Q: What does PBEsol give for MgVRh₄Ga₂ (space group P4/mmm, tetragonal)?
A: The volume of the unit cell is 108.7 Å³, the number of formula units Z is 1 and the volume per atom is 13.58 Å³.